Calculations on orthorhombic InSbS₃ (Pnma) with r²SCAN yield a one-dimensional root-mean-square displacement of sulfur at 0 K of 5.3 pm, a one-dimensional root-mean-square displacement of sulfur at room temperature of 10.9 pm, a one-dimensional root-mean-square displacement of indium at 0 K of 4.2 pm, a one-dimensional root-mean-square displacement of indium at room temperature of 11.1 pm, a one-dimensional root-mean-square displacement of antimony at 0 K of 4.4 pm and a one-dimensional root-mean-square displacement of antimony at room temperature of 12.7 pm. With r2SCAN with hybrid band edges, we obtain for amorphous Sn₀.₇La₀.₃O₁.₈₅ in contact with GaN (remark: a learned potential made the glass) a valence band offset (barrier for holes) of 1.251 eV. Calculations on a neutral germanium interstitial in tetragonal HfNiGe₂ (P4/nmm) (32-atom supercell, referenced to the pure elements) with r2SCAN+rVV10 yield an E_f of 3.24 eV. With PBE0, we obtain for monoclinic monocalcium aluminate (P2₁/m) a net magnetization of 0.00 μ_B/atom. Calculations on Si₃N₄(10-10) (P31c) with a FeP₂(001) (Pnnm) overlayer with r2SCAN+rVV10 with HSE06 band edges yield a valence band offset of the film with respect to the substrate of 1.62 eV and a conduction band offset of the film with respect to the substrate of -2.91 eV. Calculations on trigonal HfNbCGe (P-3m1) ((11-20) biaxial strain, ε = +2.4%) with r²SCAN yield a lattice constant a of 3.312 Å, a cell length c of 13.32 Å, a D_calc of 9.551 g/cm³, a mean nearest-neighbor separation of 2.374 Å, a shortest Ge–X distance (X in the first shell) of 2.794 Å and a maximum distance from Ge to its first-shell neighbors of 2.881 Å. Calculations on Hf₀.₅₈La₀.₂₁Ti₀.₂₁Ox glass with r2SCAN+rVV10 (remark: a learned potential made the glass; this method failed its lab check; its conductivities tend to be low) yield a κ_AF at 600 K of 0.947 W/m-K. With r²SCAN, we obtain for tetragonal CrAm₃N₅ (I4/mcm) a μ_0M of 1.77 T and a spin polarization at the Fermi level of 100 %. With r²SCAN, we obtain for inverse spinel magnesium indium oxide (Imma) a Mg RMS displacement per axis at 298 K of 0.076 Å, an In RMS displacement per axis at 298 K of 0.068 Å and an O RMS displacement per axis at 298 K of 0.077 Å. Calculations on rhombohedral ScAsO₃ (R3m) with r²SCAN yield a Sc RMS displacement per axis at 298 K of 0.082 Å, an As RMS displacement per axis at 298 K of 0.092 Å and an O RMS displacement per axis at 298 K of 0.103 Å. With r²SCAN, we obtain for orthorhombic Sc₃Se (Cmcm) a maximum sphere-projected spin moment of 0.22 μB. Calculations on the (11-20) surface of Zr9O2N4 (P-3c1) with r²SCAN yield a surface energy γ of 2.37 J/m2. With r2SCAN+U, we obtain for K4Fe2O5 (P21/c) (at 300 K) a lattice thermal conductivity κ_L in the a direction of 1.8 W/m-K, a lattice contribution to the b-axis thermal conductivity of 2.1 W/m-K and a lattice part of the thermal conductivity along c of 2.0 W/m-K. With r²SCAN, we obtain for tetragonal La₂IrPt₃As₄ (P-4m2) an average La Bader charge of 1.66 e, an average Ir Bader charge of -0.67 e, an average Pt Bader charge of -0.78 e and an average As Bader charge of -0.07 e. With PBEsol, we obtain for orthorhombic LaPtAuGa₂ (Cmme) a lattice constant a of 6.182 Å, a b of 6.191 Å and a cell length c of 10.32 Å. Calculations on a vanadium dopant on a tantalum site (site 2 of 2) in trigonal Ta₂WMoSe₈ (P3m1) (sublattice concentration 1/6) with r2SCAN+D3(BJ) yield a density of states within about 0.4 eV of the Fermi energy of 0.248 states/eV per atom, a spin polarization near the Fermi level of -7.03 %, a total magnetic moment per cell of 2.956 μB and a highest spin moment of any atom of 1.702 μB. Calculations on the (11-20) surface plane of beta-tellurium trioxide (terminated by 2 O, with O beneath) with r²SCAN yield a Δz of surface O (positive away from the slab center) of 0.49 Å. Calculations on hexagonal La₃PdGa₃Ge₂ (P-62m) with r²SCAN yield a resistivity–mean free path product along the worst axis of 30.7 ×10⁻¹⁶ Ω m². With r2SCAN+rVV10, we obtain for orthorhombic C₁₄H₁₄MnN₄O₄ (Iba2) an energy above the convex hull of 244 meV/atom, a cohesive energy E_c of 4.97 eV per atom and a D_calc of 1.73 g/cm³. Calculations on tetragonal Tl₂PdF₅ (P4/mmm) with r²SCAN yield a density of states effective mass for electrons of 1.7 m0, an effective density of states in the conduction band at room temperature of 5.7e+19 cm⁻³, an energy difference from the first conduction band to the next with the same spin of 0.10 eV, an effective hole mass of 0.53 m0, a hole DOS mass m_dh of 6.6 m0 and a valence band effective density of states N_v at room temperature of 4.3e+20 cm⁻³. With r²SCAN, we obtain for the (01-18) surface plane of rhombohedral Ti₄CN₃ (R-3m) (Ti₄CN₃-terminated, with Ti₄CN₃ beneath) an azimuthally averaged tensile surface stress of 4.0 N/m. Calculations on monoclinic YbTh(PO₄)₂ (C2) with r²SCAN yield a ΔH_f of -3.13 eV per atom. With PBEsol, we obtain for TiSnS4 (P2221) a transverse elastic wave velocity in the polycrystal of 1.657 km s⁻¹ and a Debye temperature (elastic) of 185.7 K. With r2SCAN+rVV10, we obtain for monoclinic Na₂SrThS₄ (P2/m) a V/N of 24.9 A^3/atom.